monoclinic Ca-Pt-Ga compound Ca2PtGa3 (Cm)
functional: r²SCAN
volume per atom: 20.6 Å3/atom